Zr5IrCu4 (P4/mmm); r2SCAN meta-GGA; maximum spin moment within an atomic sphere: 0.39 μ_B
Y2HfRh5Ga2 (P4/mbm); r2SCAN meta-GGA; average volume per atom: 17.1 Å^3/atom
MgP2 (P43212), holes; HSE06 + SOC; Seebeck coefficient S at T = 300 K and doping concentration 1e+18 cm⁻³: 645 μV K⁻¹; Seebeck coefficient S at T = 300 K and doping concentration 1e+19 cm⁻³: 448 μV K⁻¹; Seebeck coefficient S at T = 300 K and doping concentration 1e+20 cm⁻³: 257 μV K⁻¹; Seebeck coefficient S at T = 300 K and doping concentration 1e+21 cm⁻³: 97 μV K⁻¹
RhPdAs (P-62m), +2% uniaxial deformation along [0001]; HSE06 hybrid DFT; theoretical bandgap: 0.00 eV
LaZrF7 (P2_1); r2SCAN meta-GGA; ωLO,max: 621 cm⁻¹
Sn3Te2Se (C2/c); r²SCAN+rVV10; Sn 5s projected DOS at the Fermi level (states/eV per Sn atom): 0.00; Sn 5p projected DOS at the Fermi level (states/eV per Sn atom): 0.008; Te 5s projected DOS at the Fermi level (states/eV per Te atom): 0.001; Te 5p projected DOS at the Fermi level (states/eV per Te atom): 0.001; Se 4p projected DOS at the Fermi level (states/eV per Se atom): 0.001
Zn2SiO5 (Imm2), valence-band holes; HSE06 + SOC (remark: The holes are so heavy that they may hop rather than move in bands, which the calculation assumes); Seebeck coefficient S at T = 300 K and doping concentration 1e+18 cm⁻³: 776 μV K⁻¹; Seebeck coefficient S at T = 300 K and doping concentration 1e+19 cm⁻³: 577 μV K⁻¹; Seebeck coefficient S at T = 300 K and doping concentration 1e+20 cm⁻³: 378 μV K⁻¹; Seebeck coefficient S at T = 300 K and doping concentration 1e+21 cm⁻³: 178 μV K⁻¹
Mn4AlSnGe (C2/m); r2SCAN meta-GGA; formation energy per atom: -0.14 eV atom⁻¹
LaIr5 on AlAs(001); r2SCAN meta-GGA; energy per unit interface area: -0.12 J/m2
ordered Cs2Te0.5Se0.5 (P4/mmm); r²SCAN+rVV10; 298 K rms displacement ⟨u_c²⟩^(1/2) of cesium atoms: 0.190 Å; rms displacement of Cs perpendicular to c at 298 K: 0.193 Å; 298 K rms displacement ⟨u_c²⟩^(1/2) of tellurium atoms: 0.176 Å; rms displacement of Te perpendicular to c at 298 K: 0.185 Å; 298 K rms displacement ⟨u_c²⟩^(1/2) of selenium atoms: 0.180 Å; rms displacement of Se perpendicular to c at 298 K: 0.178 Å
SrNiGa6 (P4/mmm); MACE-MPA-0 (machine-learned potential); softest optical mode frequency at q = 0 (negative if unstable): 52.22 cm⁻¹
Zr2Mn (C2/m); r2SCAN meta-GGA; plasma energy ħω_p: 2.33 eV; r.m.s. Fermi speed: 2.17 ×10⁵ m/s; ρλ: 21.6 ×10⁻¹⁶ Ω m²; ħω_p,min: 1.45 eV; ωp,max: 3.36 eV; product of bulk resistivity and mean free path (ρ0λ) along the optimal axis: 11.4 ×10⁻¹⁶ Ω m²
MgLaPtGe2 (I-4m2); DFT (PBEsol); density of states N(E) averaged over approximately EF ± 0.2 eV: 0.250 states/eV per atom; Hill-averaged shear modulus GH: 57.77 GPa; Young's modulus (Voigt–Reuss–Hill average): 145.8 GPa; stiffness matrix element C11: 165.7 GPa; stiffness matrix element C12: 64.24 GPa; stiffness matrix element C13: 71.26 GPa
Ag2MnF6 (C2/m); r²SCAN+U; formation energy per atom: -2.01 eV atom⁻¹
Hf3Ni4 (I4/mmm); MACE-MPA-0 (machine-learned potential); average volume per atom: 15.6 Å^3/atom
Hf2FeGa (P4/mmm); r2SCAN meta-GGA; hafnium electric field gradient (Vzz): 2.00 ×10²¹ V/m²; EFG asymmetry parameter η at the Hf site: 0.00; magnitude of the Hf quadrupole coupling constant: 163 MHz; highest Hf NQR frequency: 35.0 MHz; iron electric field gradient (Vzz): 1.42 ×10²¹ V/m²; EFG asymmetry parameter η at the Fe site: 0.00